Task: estimate the r2SCAN shifted to the HSE06 gap result for zinc-blende BeS [F-43m, No. 216].
Answer: onset of direct absorption at 10 per μm 6.81 eV, direct absorption at 589 nm 0.00 per μm and efficiency of an ideal solar cell 0.5 μm thick by direct absorption 0.0 %

Task: estimate the r2SCAN+rVV10 result for ZnAuRh2Ba4 [P-6m2, No. 187].
Answer: computed band gap with spin-orbit coupling 0.00 eV

Task: estimate the r2SCAN+rVV10 result for amorphous Si74Li20Ca6 oxide (remark: a learned potential made the glass).
Answer: harmonic heat capacity (500 K) 1.04 J/(g K) and harmonic heat capacity (600 K) 1.10 J/(g K)

Q: What does r2SCAN+rVV10 shifted to the HSE06 gap give for MgAgKCl4 [P2_1/m, No. 11]?
A: The onset of direct absorption at 1 per μm is 5.38 eV, the computed onset above band gap is 0.62 eV, the onset of direct absorption at 10 per μm is 6.55 eV, the direct absorption at 589 nm is 0.00 per μm and the efficiency of an ideal solar cell 0.5 μm thick by direct absorption is 0.0 %.

Q: What does r2SCAN give for Nb2Ta3 [R-3m, No. 166] (using the Ta3Mo2 cell parameters)?
A: The mean distance to the nearest neighbour is 2.763 Å and the mean distance from the Nb site to its 8 nearest neighbours is 2.787 Å.

Task: estimate the HSE06 result for SnPdAs [P2_1/c, No. 14].
Answer: computed band gap with spin-orbit coupling 0.00 eV

Task: estimate the HSE06 with spin–orbit coupling result for electrons in Mg2HgSe3 [Cc].
Answer: Seebeck coefficient at 300 K (doping 1e+18 per cm³) -276 μV/K, Seebeck coefficient at 300 K (doping 1e+19 per cm³) -109 μV/K and Seebeck coefficient at 300 K (doping 1e+20 per cm³) -29 μV/K

Task: estimate the MACE-MPA-0 (machine-learned potential) result for PbZn2SeTe2 [Cm].
Answer: lowest optical phonon at the zone centre (negative if imaginary) 20.68 cm⁻¹

Task: estimate the r2SCAN shifted to the HSE06 gap result for Ir4Sr7O19 [P-1, No. 2].
Answer: refractive index at long wavelengths 2.62, electronic permittivity 6.89, refractive index at 589 nm 3.54, birefringence at long wavelengths 0.145, birefringence at 589 nm 0.984 and onset of direct absorption at 1 per μm 1.92 eV

Q: What does r2SCAN+rVV10 give for TiSi2(010) [Cmcm]/hexagonal CaAgP(10-10)?
A: The shortest distance across is 2.41 Å and the interface dipole is 0.26 eV.

Q: What does r2SCAN+rVV10 give for Y4Si3GeO14 [Pm, No. 6]?
A: The volume is 12.9 Å³/atom.

Task: estimate the PBE0 result for S on the O site complexed with In on the Ga site in monoclinic Ga2O3.
Answer: transition level above valence band (+2/0) 1.97 eV

Task: estimate the r2SCAN result for MgPt6Al [P4/mmm].
Answer: permittivity at 633 nm (ε1) 2.9 and permittivity at 633 nm (ε2) 28

Q: What does r2SCAN+rVV10 give for C12H10Li2O6 [C2/c]?
A: The volume is 9.6 Å³/atom.

Task: estimate the r2SCAN+U result for NaNi2CoO6 [C2/m].
Answer: formation energy -1.13 eV/atom

Q: What does r2SCAN give for Bi2PtSrBa3 [Immm, No. 71]?
A: The r2SCAN gap without the coupling is 0.56 eV.